We ran DFT (r2SCAN) on cubic V₂W [#227] and found that its lowest ω_opt(Γ) (< 0 if imaginary) is 150.8 cm^-1, its αV/3 (300 K) is 5.306 ppm/°C, its mode-averaged Grüneisen parameter at T = 300 K is 1.475, its Cp(300 K) is 69.12 J/(mol K) and its S_298.15 is 82.98 J/(mol K). We ran DFT (PBEsol) on TaNb2N3 [R32] and found that its lowest ω_opt(Γ) (< 0 if imaginary) is 246.9 cm^-1, its Cp(300 K) is 110.10 J/(mol K) and its S_298.15 is 89.82 J/(mol K). When half-Heusler BiPdSc is calculated with PET-OMAD-S (machine-learned potential), the lowest ω_opt(Γ) (< 0 if imaginary) is 149.2 cm^-1, the αV/3 (300 K) is 11.54 ppm/°C, the mode-averaged Grüneisen parameter at T = 300 K is 1.772, the Cp(300 K) is 72.99 J/(mol K) and the S_298.15 is 112.80 J/(mol K). When tetragonal Al₆CuLa [#123] is calculated with DFT (r2SCAN), the lowest ω_opt(Γ) (< 0 if imaginary) is 76.18 cm^-1, the αV/3 (300 K) is 12.35 ppm/°C, the mode-averaged Grüneisen parameter at T = 300 K is 1.542, the Cp(300 K) is 184.16 J/(mol K) and the S_298.15 is 225.04 J/(mol K). When Ba2HfPtO6 [Fm-3m] is calculated with DFT (PBEsol), the lowest ω_opt(Γ) (< 0 if imaginary) is 116.8 cm^-1, the average high-frequency dielectric constant is 5.860, the αV/3 (300 K) is 6.883 ppm/°C, the mode-averaged Grüneisen parameter at T = 300 K is 1.504, the Cp(300 K) is 204.1 J/(mol K) and the S_298.15 is 236.3 J/(mol K). We ran PET-OMAD-S (machine-learned potential) on tetragonal Cd₂MgS₃ [#119] and found that its lowest ω_opt(Γ) (< 0 if imaginary) is 50.85 cm^-1, its αV/3 (300 K) is 4.418 ppm/°C, its mode-averaged Grüneisen parameter at T = 300 K is 0.490, its Cp(300 K) is 136.98 J/(mol K) and its S_298.15 is 198.60 J/(mol K). When monoclinic Ge₃SnO₈ [#10] is calculated with PET-OMAD-S (machine-learned potential), the lowest ω_opt(Γ) (< 0 if imaginary) is 130.8 cm^-1, the αV/3 (300 K) is 5.504 ppm/°C, the mode-averaged Grüneisen parameter at T = 300 K is 1.187, the Cp(300 K) is 215.9 J/(mol K) and the S_298.15 is 190.7 J/(mol K). We ran DFT (r2SCAN) on MgMoIr2 [P4/mmm] and found that its lowest ω_opt(Γ) (< 0 if imaginary) is 109.4 cm^-1, its αV/3 (300 K) is 9.332 ppm/°C, its mode-averaged Grüneisen parameter at T = 300 K is 2.212, its Cp(300 K) is 95.76 J/(mol K) and its S_298.15 is 127.12 J/(mol K).